Within optB86b-vdW, Sn2Pb2CGe3 in No. 25 is found to have a volume of the unit cell (Z = 1) of 219.8 Å³.